{"formula": "Rb2BrCl5", "sg": "Pmc2_1, orthorhombic", "xc": "r2SCAN+rVV10", "unit cell volume [Å³]": 473.3, "number of formula units Z": 2, "volume per atom [Å³]": 29.58}
{"formula": "K2PdAs2", "sg": "Cmcm, orthorhombic", "xc": "DFT (r2SCAN)", "unit cell volume (Z = 4) [Å³]": 535.6, "volume per atom [Å³]": 26.78}
{"formula": "Mn2Ni4GaGe", "sg": "R-3m", "xc": "DFT (r2SCAN)", "conventional cell volume (hexagonal axes) [Å³]": 287.5, "number of formula units Z": 3}
{"formula": "ICl", "sg": "Cm, monoclinic", "xc": "HSE06+D3(BJ)", "volume of the conventional unit cell (8 atoms) [Å³]": 290.1}
{"formula": "YScZnIn", "sg": "P4_2/mmc, tetragonal", "xc": "PET-OMat-S (machine-learned potential)", "cell volume V [Å³]": 183.6, "number of formula units Z": 2}
{"formula": "KNa4Pt7Cu3", "sg": "C2/m, monoclinic", "xc": "DFT (r2SCAN)", "unit cell volume [Å³]": 1036, "number of formula units Z": 4}
{"formula": "Ba3Pd2Zn3", "sg": "Cmcm, orthorhombic", "xc": "DFT (PBEsol)", "cell volume [Å³]": 839.0, "number of formula units Z": 4}
{"formula": "LiAg3Se2", "sg": "C2/m, monoclinic", "xc": "DFT (PBEsol)", "conventional cell volume (Z = 4) [Å³]": 478.2, "volume per atom [Å³]": 19.92}